DFT results

Compound	Symmetry	Case	Method	Remark	Formation energy for EF in the middle of the band gap [eV]
CuAu-type In0.5Ga0.5P	-	point defect Sn(In), defect formation energy minimized over growth conditions	r2SCAN with HSE06 band edges	-	0.08
Cu2BeSnS4	I-42m	Sm on Cu's site, in the growth that favours it most	r2SCAN with HSE06 band edges	further charges may be stable	2.93
Ga2TeSe2	I41md	interstitial H, in the growth that favours it most	r2SCAN+rVV10 with HSE06 band edges	-	1.76
Cu3Ga3Te4Se2	C2	N on Se's site, site 4c at 0.16 0.75 0.66, in the growth that favours it most	r2SCAN+rVV10 with HSE06 band edges	-	1.79
ordered Sr0.25Ca0.75Te	No. 65	point defect Sr(Ca), 4f (0.25, 0.25, 0.5), growth limit minimizing the defect's ΔHf	r2SCAN+rVV10 with HSE06 band edges	-	0.03
MgB2C2	No. 64	point defect Be(B), 8f position, fractional coordinates 0, 0.09, 0.22, synthesis conditions most favouring the defect	r2SCAN with HSE06 band edges	further charges may be stable	2.26
Ca2Pt3O8	No. 166	point defect Cl(O), Wyckoff 6c, x = 0, y = 0, z = 0.1, at equilibrium with the competing phases the host would decompose into	r2SCAN with HSE06 band edges	further charges may be stable	2.28
Zn7P10	No. 43	point defect V(P), 16b (0.04 0.44 0.86), allowed μi giving the lowest defect E_form	r2SCAN with HSE06 band edges	further charges may be stable	1.43
ZnO	No. 186	point defect Mg(Zn), 2b site at fractional coordinates 1/3, 2/3, 0.17, optimal growth conditions for forming this defect	r2SCAN with HSE06 band edges	-	0.12
wurtzite-stannite Cu2CdGeSe4	-	point defect H(i), defect formation energy minimized over growth conditions	r2SCAN with HSE06 band edges	-	1.55
orthorhombic perovskite BaZrS3	-	point defect Pr(Ba), defect formation energy minimized over growth conditions	r2SCAN+rVV10 with HSE06 band edges	-	-0.80
stannite-type Cu2CdSnS4	-	point defect Mg(Cu), defect formation energy minimized over growth conditions	r2SCAN with HSE06 band edges	-	0.36
ZnSiAsP	I212121	Zn vacancy, in the growth that favours it most	r2SCAN with HSE06 band edges	further charges may be stable	1.53
Na2Te2O5	No. 15	point defect O(i), defect formation energy minimized over growth conditions	r2SCAN with HSE06 band edges	further charges may be stable	1.03
ZnAs2O4	No. 14	point defect F(O), Wyckoff position 4e (0.5, 0.24, 0.69), at the chemical potential limit most favorable to the defect	r2SCAN+rVV10 with HSE06 band edges	-	1.13
ordered Ga0.25Al0.75N	No. 31	point defect Mg(Ga), defect formation energy minimized over growth conditions	r2SCAN with HSE06 band edges	further charges may be stable	0.47
Ag2Ga2Te3Se	No. 5	point defect V(Se), defect formation energy minimized over growth conditions	r2SCAN+rVV10 with HSE06 band edges	-	1.78
LaCuOS	No. 129	point defect Mg(Cu), defect formation energy minimized over growth conditions	r2SCAN with HSE06 band edges	further charges may be stable	1.93
CuHg2GaS4	I-4	N on S's site, in the growth that favours it most	r2SCAN with HSE06 band edges	-	3.40
zinc-blende InP	No. 216	point defect Sb(P), defect formation energy minimized over growth conditions	r2SCAN+rVV10 with HSE06 band edges	-	0.39
chalcopyrite MgSnSb2	-	point defect O(Sb), defect formation energy minimized over growth conditions	r2SCAN+rVV10 with HSE06 band edges	-	2.95
alpha-Bi2O2(SeO3)	Aem2	interstitial H, in the growth that favours it most	r2SCAN+rVV10 with HSE06 band edges	-	0.71
Y2(CN2)3	No. 167	point defect Zr(Y), at the chemical potentials of the host's decomposition phases	r2SCAN with HSE06 band edges	-	1.40
sulvanite Cu3NbS4	P-43m	Tm on Cu's site, in the growth that favours it most	r2SCAN with HSE06 band edges	-	3.28
PbSnTe2	No. 160	point defect Tl(Pb), defect formation energy minimized over growth conditions	r2SCAN+rVV10 with HSE06 band edges	further charges may be stable	-0.31
tetragonal CdP2	-	point defect V(Cd), defect formation energy minimized over growth conditions	r2SCAN with HSE06 band edges	further charges may be stable	1.70
Bi3SbTe6	No. 166	point defect F(Te), Wyckoff position 3a at (0, 0, 0), chemical potentials most favourable to the defect	r2SCAN+rVV10 with HSE06 band edges	-	1.25
GeS	No. 11	point defect H(i), defect formation energy minimized over growth conditions	r2SCAN+rVV10 with HSE06 band edges	The perfect crystal gains by a distortion that a defect or a carrier set off in another calculation, so it is probably unstable at 0 K, and these numbers are for the undistorted form	1.63
YBiO3	R3c	Zr on Y's site, in the growth that favours it most	r2SCAN with HSE06 band edges	further charges may be stable	0.18
HgBeS2	I-42d	Tm on Hg's site, in the growth that favours it most	r2SCAN with HSE06 band edges	further charges may be stable	1.09
CaAl2Te4	P4/nbm	Tm on Ca's site, in the growth that favours it most	r2SCAN+rVV10 with HSE06 band edges	further charges may be stable	0.52
Rb3Ac2BiS6	C2/m	Ho on Bi's site, in the growth that favours it most	r2SCAN+rVV10 with HSE06 band edges	-	0.25